DFT results

Q: What does r2SCAN give for Cu2NpO4 (space group #12)?
A: The cell volume per atom is 13 Å^3/atom.

Task: estimate the r2SCAN result for Ba2CeTcO6 (space group #225).
Answer: cell volume per atom 15 Å^3/atom